With PBEsol, harmonic, at constant volume, we obtain for SrGdBi in I4/mmm a harmonic heat capacity at 298 K by PBEsol of 73.8 J/(mol K). Calculations on Sr2BiVO6 in Cmc21 with PBEsol, harmonic, at constant volume yield a harmonic heat capacity at 298 K by PBEsol of 200 J/(mol K). Calculations on rock-salt TiC in Fm-3m with PBEsol, harmonic, at constant volume yield a harmonic heat capacity at 298 K by PBEsol of 33.6 J/(mol K). As measured, it has a heat capacity of 33.8 J/(mol K) (NaCl type). With PBEsol, harmonic, at constant volume, we obtain for Sc₃MgCo₈ in R3m, No. 160 a harmonic heat capacity at 298 K by PBEsol of 275 J/(mol K). Calculations on ThC in P3̄m1, No. 164 with PBEsol, harmonic, at constant volume yield a harmonic heat capacity at 298 K by PBEsol of 44.8 J/(mol K). Experimentally, ThC (rock-salt, Fm-3m) has a heat capacity of 44 J/(mol K) (298 K). With PBEsol, harmonic, at constant volume, we obtain for ThPtAl₆ in P4/mmm, No. 123 (element: Al) a harmonic heat capacity at 298 K by PBEsol of 178.4 J/(mol K).